{"compound": "GaAs0.375P0.625/Al0.3125Ga0.6875As0.1875P0.8125 on GaP(001)", "method": "HSE06 + spin-orbit coupling", "conduction band discontinuity ΔEc (positive if higher in Al₀.₃₁₂₅Ga₀.₆₈₇₅As₀.₁₈₇₅P₀.₈₁₂₅) [eV]": -0.184, "valence band discontinuity ΔEv (positive if higher in GaAs₀.₃₇₅P₀.₆₂₅) [eV]": 0.340, "theoretical energy gap of GaAs₀.₃₇₅P₀.₆₂₅ [eV]": 1.890, "theoretical energy gap of Al₀.₃₁₂₅Ga₀.₆₈₇₅As₀.₁₈₇₅P₀.₈₁₂₅ [eV]": 2.045}
{"compound": "InP/CdS interface, strained to AlP₀.₅Sb₀.₅ (110)", "experimental value": "the interface of CdS with InP: conduction band offset 0.56 eV (in size, p-InP on N-CdS, C-V intercept)", "method": "HSE06 + spin-orbit coupling", "remark": "this method failed a lab check: barrier for electrons", "conduction band discontinuity ΔEc (positive if higher in CdS) [eV]": -0.284}
{"compound": "SrZr₀.₂₅Ge₀.₇₅O₃/Sr₀.₅Pb₀.₅TiO₃ interface, strained to SrTiO₃ (001)", "method": "a dielectric-dependent hybrid + spin-orbit coupling", "remark": "this method failed a lab check: barrier for electrons", "conduction band discontinuity ΔEc (positive if higher in Sr₀.₅Pb₀.₅TiO₃) [eV]": -1.023}
{"compound": "Al₀.₅Ga₀.₅As₀.₈₁₂₅Sb₀.₁₈₇₅/GaAs interface, strained to GaAs (001)", "method": "HSE06 + spin-orbit coupling", "conduction band discontinuity ΔEc (positive if higher in GaAs) [eV]": -0.284, "valence band discontinuity ΔEv (positive if higher in Al₀.₅Ga₀.₅As₀.₈₁₂₅Sb₀.₁₈₇₅) [eV]": 0.029, "theoretical energy gap of Al₀.₅Ga₀.₅As₀.₈₁₂₅Sb₀.₁₈₇₅ [eV]": 1.559, "theoretical energy gap of GaAs [eV]": 1.304}
{"compound": "In₀.₃₇₅Al₀.₆₂₅As₀.₅₆₂₅P₀.₄₃₇₅/InP interface, strained to InP (001)", "method": "HSE06 + spin-orbit coupling", "conduction band discontinuity ΔEc (positive if higher in InP) [eV]": -0.434, "valence band discontinuity ΔEv (positive if higher in In₀.₃₇₅Al₀.₆₂₅As₀.₅₆₂₅P₀.₄₃₇₅) [eV]": 0.072, "theoretical energy gap of In₀.₃₇₅Al₀.₆₂₅As₀.₅₆₂₅P₀.₄₃₇₅ [eV]": 1.747, "theoretical energy gap of InP [eV]": 1.384}
{"compound": "Si/Si₀.₃₁₂₅Ge₀.₆₈₇₅ interface, strained to Si₀.₇₅Ge₀.₂₅ (001)", "method": "HSE06 + spin-orbit coupling", "conduction band discontinuity ΔEc (positive if higher in Si₀.₃₁₂₅Ge₀.₆₈₇₅) [eV]": 0.401, "valence band discontinuity ΔEv (positive if higher in Si) [eV]": -0.592, "theoretical energy gap of Si [eV]": 0.961, "theoretical energy gap of Si₀.₃₁₂₅Ge₀.₆₈₇₅ [eV]": 0.771}
{"compound": "In₀.₄₃₇₅Ga₀.₅₆₂₅As/GaP₀.₆₈₇₅Sb₀.₃₁₂₅ interface, strained to GaAs (001)", "method": "HSE06 + spin-orbit coupling", "conduction band discontinuity ΔEc (positive if higher in GaP₀.₆₈₇₅Sb₀.₃₁₂₅) [eV]": 0.676, "valence band discontinuity ΔEv (positive if higher in In₀.₄₃₇₅Ga₀.₅₆₂₅As) [eV]": -0.00477, "theoretical energy gap of In₀.₄₃₇₅Ga₀.₅₆₂₅As [eV]": 0.784, "theoretical energy gap of GaP₀.₆₈₇₅Sb₀.₃₁₂₅ [eV]": 1.46}
{"compound": "Ca₀.₅Pb₀.₅TiO₃/KNbO₃ interface, strained to SrTiO₃ (001)", "method": "a dielectric-dependent hybrid + spin-orbit coupling", "remark": "this method failed a lab check: barrier for electrons", "conduction band discontinuity ΔEc (positive if higher in KNbO₃) [eV]": -0.621}
{"compound": "BiAlO₃/LaAlO₃ interface, strained to NdGaO₃ (001)", "method": "a dielectric-dependent hybrid + spin-orbit coupling", "remark": "this method failed a lab check: barrier for electrons", "conduction band discontinuity ΔEc (positive if higher in LaAlO₃) [eV]": 2.03}
{"compound": "Si₀.₉₃₇₅Sn₀.₀₆₂₅/Ge₀.₈₇₅Sn₀.₁₂₅ interface, strained to Si₀.₅₉Ge₀.₄₁ (001)", "method": "HSE06 + spin-orbit coupling", "conduction band discontinuity ΔEc (positive if higher in Ge₀.₈₇₅Sn₀.₁₂₅) [eV]": 0.369, "valence band discontinuity ΔEv (positive if higher in Si₀.₉₃₇₅Sn₀.₀₆₂₅) [eV]": -1.01, "theoretical energy gap of Si₀.₉₃₇₅Sn₀.₀₆₂₅ [eV]": 0.910}
{"compound": "In₀.₀₆₂₅Al₀.₆₈₇₅Ga₀.₂₅Sb/InAs₀.₆₈₇₅P₀.₃₁₂₅ interface, strained to GaSb (110)", "method": "HSE06 + spin-orbit coupling", "conduction band discontinuity ΔEc (positive if higher in InAs₀.₆₈₇₅P₀.₃₁₂₅) [eV]": -1.31, "valence band discontinuity ΔEv (positive if higher in In₀.₀₆₂₅Al₀.₆₈₇₅Ga₀.₂₅Sb) [eV]": 0.467, "theoretical energy gap of In₀.₀₆₂₅Al₀.₆₈₇₅Ga₀.₂₅Sb [eV]": 1.26, "theoretical energy gap of InAs₀.₆₈₇₅P₀.₃₁₂₅ [eV]": 0.421}
{"compound": "Al₀.₇₅Ga₀.₂₅As₀.₉₃₇₅Sb₀.₀₆₂₅/GaAs₀.₈₇₅Sb₀.₁₂₅ interface, strained to InP (001)", "method": "HSE06 + spin-orbit coupling", "conduction band discontinuity ΔEc (positive if higher in GaAs₀.₈₇₅Sb₀.₁₂₅) [eV]": -0.528, "valence band discontinuity ΔEv (positive if higher in Al₀.₇₅Ga₀.₂₅As₀.₉₃₇₅Sb₀.₀₆₂₅) [eV]": -0.457, "theoretical energy gap of Al₀.₇₅Ga₀.₂₅As₀.₉₃₇₅Sb₀.₀₆₂₅ [eV]": 1.55, "theoretical energy gap of GaAs₀.₈₇₅Sb₀.₁₂₅ [eV]": 0.569}
{"compound": "AlN/Al₀.₈₇₅Ga₀.₁₂₅N interface, strained to AlN (101̄0)", "method": "HSE06 + spin-orbit coupling", "conduction band discontinuity ΔEc (positive if higher in Al₀.₈₇₅Ga₀.₁₂₅N) [eV]": -0.235, "theoretical energy gap of AlN [eV]": 5.635, "theoretical energy gap of Al₀.₈₇₅Ga₀.₁₂₅N [eV]": 5.297}
{"compound": "La₀.₅Y₀.₅ScO₃/K₀.₅Na₀.₅TaO₃ interface, strained to La₀.₅Y₀.₅ScO₃ (001)", "method": "a dielectric-dependent hybrid + spin-orbit coupling", "remark": "this method failed a lab check: barrier for electrons", "conduction band discontinuity ΔEc (positive if higher in K₀.₅Na₀.₅TaO₃) [eV]": -2.481}
{"compound": "CdTe/MgTe interface, strained to CdSe₀.₃₇₅Te₀.₆₂₅ (001)", "method": "HSE06 + spin-orbit coupling", "conduction band discontinuity ΔEc (positive if higher in MgTe) [eV]": 1.024, "valence band discontinuity ΔEv (positive if higher in CdTe) [eV]": 0.752, "theoretical energy gap of CdTe [eV]": 1.242, "theoretical energy gap of MgTe [eV]": 3.018}
{"compound": "GaAs₀.₅Sb₀.₅/In₀.₁₂₅Al₀.₈₇₅As interface, strained to In₀.₂₁Ga₀.₇₉As (001)", "method": "HSE06 + spin-orbit coupling", "conduction band discontinuity ΔEc (positive if higher in In₀.₁₂₅Al₀.₈₇₅As) [eV]": 0.0578, "valence band discontinuity ΔEv (positive if higher in GaAs₀.₅Sb₀.₅) [eV]": 1.02, "theoretical energy gap of GaAs₀.₅Sb₀.₅ [eV]": 0.833, "theoretical energy gap of In₀.₁₂₅Al₀.₈₇₅As [eV]": 1.91}
{"compound": "In0.6875Al0.3125As0.9375P0.0625/In0.25Al0.5625Ga0.1875As on InP(001)", "method": "HSE06 + spin-orbit coupling", "conduction band discontinuity ΔEc (positive if higher in In₀.₂₅Al₀.₅₆₂₅Ga₀.₁₈₇₅As) [eV]": 0.345, "valence band discontinuity ΔEv (positive if higher in In₀.₆₈₇₅Al₀.₃₁₂₅As₀.₉₃₇₅P₀.₀₆₂₅) [eV]": 0.077, "theoretical energy gap of In₀.₆₈₇₅Al₀.₃₁₂₅As₀.₉₃₇₅P₀.₀₆₂₅ [eV]": 1.065, "theoretical energy gap of In₀.₂₅Al₀.₅₆₂₅Ga₀.₁₈₇₅As [eV]": 1.487}
{"compound": "In₀.₁₂₅Ga₀.₈₇₅As₀.₃₁₂₅Sb₀.₆₈₇₅/In₀.₂₅Al₀.₇₅As₀.₅₆₂₅Sb₀.₄₃₇₅ interface, strained to InP (001)", "method": "HSE06 + spin-orbit coupling", "conduction band discontinuity ΔEc (positive if higher in In₀.₂₅Al₀.₇₅As₀.₅₆₂₅Sb₀.₄₃₇₅) [eV]": 0.418, "valence band discontinuity ΔEv (positive if higher in In₀.₁₂₅Ga₀.₈₇₅As₀.₃₁₂₅Sb₀.₆₈₇₅) [eV]": 0.572, "theoretical energy gap of In₀.₁₂₅Ga₀.₈₇₅As₀.₃₁₂₅Sb₀.₆₈₇₅ [eV]": 0.498, "theoretical energy gap of In₀.₂₅Al₀.₇₅As₀.₅₆₂₅Sb₀.₄₃₇₅ [eV]": 1.488}
{"compound": "In₀.₅Al₀.₁₈₇₅Ga₀.₃₁₂₅As/AlAs₀.₅₆₂₅Sb₀.₄₃₇₅ interface, strained to InP (110)", "method": "HSE06 + spin-orbit coupling", "conduction band discontinuity ΔEc (positive if higher in AlAs₀.₅₆₂₅Sb₀.₄₃₇₅) [eV]": 0.657, "valence band discontinuity ΔEv (positive if higher in In₀.₅Al₀.₁₈₇₅Ga₀.₃₁₂₅As) [eV]": -0.014, "theoretical energy gap of In₀.₅Al₀.₁₈₇₅Ga₀.₃₁₂₅As [eV]": 0.921, "theoretical energy gap of AlAs₀.₅₆₂₅Sb₀.₄₃₇₅ [eV]": 1.565}
{"compound": "Mg₀.₃₇₅Zn₀.₆₂₅O/Cd₀.₁₈₇₅Zn₀.₈₁₂₅O interface, strained to Mg₀.₀₆₂₅Zn₀.₉₃₇₅O (101̄0)", "method": "HSE06 + spin-orbit coupling", "conduction band discontinuity ΔEc (positive if higher in Cd₀.₁₈₇₅Zn₀.₈₁₂₅O) [eV]": -0.888, "theoretical energy gap of Mg₀.₃₇₅Zn₀.₆₂₅O [eV]": 3.312, "theoretical energy gap of Cd₀.₁₈₇₅Zn₀.₈₁₂₅O [eV]": 1.955}
{"compound": "Al₀.₅Ga₀.₅As₀.₈₇₅Sb₀.₁₂₅/In₀.₅Ga₀.₅As₀.₆₂₅P₀.₃₇₅ interface, strained to GaAs (001)", "method": "HSE06 + spin-orbit coupling", "conduction band discontinuity ΔEc (positive if higher in In₀.₅Ga₀.₅As₀.₆₂₅P₀.₃₇₅) [eV]": -0.486, "valence band discontinuity ΔEv (positive if higher in Al₀.₅Ga₀.₅As₀.₈₇₅Sb₀.₁₂₅) [eV]": 0.00862, "theoretical energy gap of Al₀.₅Ga₀.₅As₀.₈₇₅Sb₀.₁₂₅ [eV]": 1.66, "theoretical energy gap of In₀.₅Ga₀.₅As₀.₆₂₅P₀.₃₇₅ [eV]": 1.18}
{"compound": "β-Ga₂O₃/β-Al₁.₅Ga₀.₅O₃ interface, strained to β-Al₀.₅Ga₁.₅O₃ (001)", "method": "a dielectric-dependent hybrid + spin-orbit coupling", "conduction band discontinuity ΔEc (positive if higher in β-Al₁.₅Ga₀.₅O₃) [eV]": 1.32, "theoretical energy gap of β-Ga₂O₃ [eV]": 5.15, "theoretical energy gap of β-Al₁.₅Ga₀.₅O₃ [eV]": 6.75}
{"compound": "Zn₀.₁₈₇₅Cd₀.₈₁₂₅Se/ZnTe interface, strained to Zn₀.₁₂₅Cd₀.₈₇₅Se (001)", "method": "HSE06 + spin-orbit coupling", "conduction band discontinuity ΔEc (positive if higher in ZnTe) [eV]": 1.33, "valence band discontinuity ΔEv (positive if higher in Zn₀.₁₈₇₅Cd₀.₈₁₂₅Se) [eV]": -0.815, "theoretical energy gap of Zn₀.₁₈₇₅Cd₀.₈₁₂₅Se [eV]": 1.48, "theoretical energy gap of ZnTe [eV]": 1.99}
{"compound": "ZnTe/Zn₀.₄₃₇₅Mg₀.₅₆₂₅Te interface, strained to ZnTe (001)", "method": "HSE06 + spin-orbit coupling", "conduction band discontinuity ΔEc (positive if higher in Zn₀.₄₃₇₅Mg₀.₅₆₂₅Te) [eV]": 0.127, "valence band discontinuity ΔEv (positive if higher in ZnTe) [eV]": 0.365, "theoretical energy gap of ZnTe [eV]": 1.99, "theoretical energy gap of Zn₀.₄₃₇₅Mg₀.₅₆₂₅Te [eV]": 2.48}